Simulation summary

We ran M06-SX on ordered CdBe2Se1.5Te1.5 in No. 156 and found that its calculated smallest direct gap is 1.450 eV.
When ordered Sn0.5Si0.5O2 in No. 65 is calculated with HSE06 hybrid DFT, the calculated smallest direct gap is 4.231 eV.
We ran B3PW91 on P2-type NaCoO2 (+1.5% [1-100]/[0001] shear strain) and found that its calculated smallest direct gap is 4.130 eV.
When ordered Ga2Al1.5In0.5As3Bi in No. 8 is calculated with HSE12, the calculated smallest direct gap is 0.737 eV.
We ran HLE17 on Tl2Au2Se3S in Amm2 and found that its calculated smallest direct gap is 0.695 eV.
When ordered In0.25Ga0.75As in No. 25 (biaxially strained by +1% in the (010) plane, cell otherwise fixed) is calculated with r²SCAN+D4, the calculated smallest direct gap is 0.525 eV. As measured, In0.25Ga0.75As (alloy, F-43m) has a band gap of 1.18 eV (film, strained on GaAs, optical measurement).
We ran DFT (PBEsol) on a (010) film of SrWO4 (about 12 Å thick (on the ordered crystal's own axes), with S for the outermost O) and found that its calculated smallest direct gap is 1.896 eV.
When ordered InAs0.5P0.25Sb0.25 in No. 82 is calculated with sX-LDA, the calculated smallest direct gap is 0.279 eV.
When CaGeO3 wollastonite in No. 2 ((001) plane strained biaxially by +2.4%) is calculated with r2SCAN meta-GGA, the calculated smallest direct gap is 4.100 eV.
We ran HISS+SOC on Ag2Ga2STe3 in C2 and found that its calculated smallest direct gap is 1.675 eV, its hole mass (harmonic mean over directions) is 0.247 m_e, its shear modulus (Hill average) is 20.19 GPa, its Young's modulus (Hill average) is 53.49 GPa, its Poisson's ratio (Hill average) is 0.325 and its longitudinal speed of sound in a polycrystal is 3.689 km/s.
When a two-dimensional (2D) nanosheet of SnHgSe2 (two monolayers in the same orientation, selenium above selenium) is calculated with rVV10, the calculated smallest direct gap is 0.336 eV.
When monoclinic WO3 in P21/c is calculated with r²SCAN+rVV10 (remark: doubtful: the cells may differ in a second way, such as a distortion that only some of them made, so their differences needn't come from the stated change), the calculated smallest direct gap is 2.141 eV. In experiments on it, the smallest direct gap is 3.5 eV (direct optical gap, photoelectrochemical).
We ran HSEsol on Al3B2P3As2 in R3m and found that its calculated smallest direct gap is 1.357 eV, its hole mass (harmonic mean over directions) is 0.350 m_e, its shear modulus (Hill average) is 62.91 GPa, its Young's modulus (Hill average) is 157.0 GPa, its elastic constant C11 is 185.9 GPa and its elastic constant C12 is 52.31 GPa.
When KMgBN2 in No. 119 is calculated with r2SCAN meta-GGA, the calculated smallest direct gap is 1.667 eV.
When Ag2UF8 in No. 139 is calculated with HSE06 hybrid DFT, the calculated smallest direct gap is 2.939 eV.
When Cs4RbKP2 in P-6m2 is calculated with HSE06 hybrid DFT, the calculated smallest direct gap is 0.840 eV.